Simulation summary

Task: estimate the r²SCAN+U+rVV10 result for Mn2F7 [C2/c].
Answer: valence band DOS mass 6.3 mₑ, effective density of states at the valence band edge at 300 K 3.9e+20 cm⁻³ and energy separation to the next valence band of the same spin 0.29 eV

Task: estimate the r²SCAN shifted to the HSE06 gap result for AgPdGaO₄ [Imma].
Answer: n(0) 2.86, high-frequency relative permittivity 8.21, index of refraction at 589 nm 3.71, optical anisotropy Δn in the long-wavelength limit 0.120, birefringence value (Δn) at λ = 589 nm 0.473 and direct absorption edge (α = 1 μm⁻¹) 1.76 eV

Task: estimate the r²SCAN+rVV10 with HSE06 band edges result for Pnma GeS(100) on Fd-3m C(111).
Answer: VBM of the film relative to the substrate -0.157 eV and CBM of the film relative to the substrate -3.77 eV

Task: estimate the r2SCAN result for Sr2MnPt3Sb4 [P-4m2].
Answer: N(E_F) including spin-orbit coupling 0.31 per eV per atom

Q: What does r2SCAN give for Sc₄Ni₇Ge₆ [Im3̄m]?
A: The mean Bader basin volume V_Bader of Sc is 10.4 Å³, the mean Bader basin volume V_Bader of Ni is 13.8 Å³ and the mean Bader basin volume V_Bader of Ge is 17.6 Å³.

Q: What does r²SCAN shifted to the HSE06 gap give for RbDyMo₂O₈ [P3̄m1] (remark: 4f levels left out)?
A: The direct absorption edge (α = 1 μm⁻¹) is 5.63 eV, the calculated onset energy in excess of the band gap E_g is 0.08 eV, the direct absorption edge (α = 10 μm⁻¹) is 5.76 eV, the absorption coefficient at 589 nm from direct transitions is 0.00 per μm and the ideal solar cell efficiency for a 0.5 μm thick absorber with direct absorption only is 0.0 %.

Q: What does r2SCAN give for Mg₄HfPd₁₅ [P4/mmm]?
A: The Hf 5d electron count per atom (filled states) is 2.7, the occupied Hf 5d band center relative to the Fermi level is -3.16 eV, the Pd 4d electron count per atom (filled states) is 9.4 and the occupied Pd 4d band center relative to the Fermi level is -2.63 eV.

Task: estimate the PBEsol result for α-VIr [Cmmm].
Answer: incompressibility 301 GPa

Task: estimate the r2SCAN result for Zr₄TaGa₃ [I4/mcm].
Answer: mean Bader basin volume V_Bader of Zr 16.8 Å³, mean Bader basin volume V_Bader of Ta 19.7 Å³ and mean Bader basin volume V_Bader of Ga 22.5 Å³

Task: estimate the r²SCAN+U result for CrPO₄ [P1̄].
Answer: energy separation to the next valence band of the same spin 0.21 eV

Task: estimate the LDA result for CsRbCaCl4 [I4mm].
Answer: heat of formation -2.5 eV atom⁻¹

Q: What does rev-vdW-DF2 give for BaCuGa [P63/mmc]?
A: The volume per atom is 26 Å³ per atom.

Task: estimate the PBEsol result for Ca₂NbN₃ [C2/c] (-3% biaxial strain parallel to (010)).
Answer: electron band mass 0.89 mₑ

Task: estimate the r²SCAN+U+rVV10 result for KSrMnCl₅ [C2/c].
Answer: heat of formation -2.2 eV atom⁻¹

Q: What does r²SCAN+rVV10 give for Y5CoTe4 [I4/m]?
A: The single-crystal elastic constant C16 is 5.0 GPa.

Q: What does r²SCAN+DMFT at 300 K with U = 6.6 eV and a fixed double counting give for Fe₃P [I4̄] (u: 6.6, double counting: fixed, bands: r2scan, kelvin: 300)?
A: The magnetic-ion character at the poorer band edge in DMFT, set to 0 if gapless or if a wide band determines the gap is 0.00 %.

Q: What does r²SCAN+rVV10 give for Ba₄N₂HCl [R3̄m]?
A: The band gap pressure coefficient is -59.3 meV/GPa, the calculated slope of E_g versus the natural logarithm of volume is 2.42 eV, the calculated hydrostatic deformation potential of the lowest direct gap (dE/d ln V) is 2.22 eV and the bulk modulus (K) is 40.8 GPa.

Task: estimate the r²SCAN with HSE06 band edges result for a V_{S} center in wurtz-stannite Ag₂CdGeS₄ (Wyckoff site 4b, x = 0.23, y = 0.83, z = 0.88, growth conditions minimizing the defect formation energy) (remark: further charges may be stable).
Answer: formation energy at the VBM for charge state +2 0.48 eV, formation energy at the VBM for charge state +1 1.21 eV and formation energy at the VBM for charge state 0 1.59 eV

Q: What does r2SCAN give for La₂Pt₄Si₃Sb [P4̄m2]?
A: The hyperbolic bandwidth is 0.00 eV and the ⟨ε_2^inter⟩ (800–2500 nm) is 27.

Q: What does HSE06 give for NaSCN [Pnma]?
A: The calculated energy gap is 5.3 eV.

Task: estimate the PET-OMat-S (machine-learned potential) result for CeY₃Rh₄P₄ [C2] (+2% biaxial strain parallel to (001)).
Answer: volume per atom 19 Å³ per atom

Q: What does r2SCAN give for HfZr₂Ni₄As₄ [Pm]?
A: The single-crystal elastic constant C44 is 79.2 GPa, the single-crystal elastic constant C55 is 56.5 GPa, the single-crystal elastic constant C66 is 76.8 GPa, the single-crystal elastic constant C15 is -2.4 GPa, the single-crystal elastic constant C25 is -4.7 GPa and the single-crystal elastic constant C35 is -11.6 GPa.

Q: What does r2SCAN give for VRh2 [Pnma]?
A: The plasma frequency ω_p is 2.96 eV, the v_F,rms is 2.38 ×10⁵ m/s, the product of electrical resistivity ρ and carrier mean free path λ is 14.5 ×10⁻¹⁶ Ω m², the minimum plasma energy ħω_p is 2.71 eV, the max. plasma freq. is 3.27 eV and the product of resistivity and electron mean free path along the most favourable axis is 11.4 ×10⁻¹⁶ Ω m².

Task: estimate the r²SCAN+U and HSE06 result for ZnFe(CO₃)₂ [P1̄].
Answer: ν of the strongest IR band 1415 1/cm, absolute infrared intensity of the most intense band 3158 km/mol, total infrared absorption intensity 7894 km/mol and largest ω_LO among the polar modes 1584 1/cm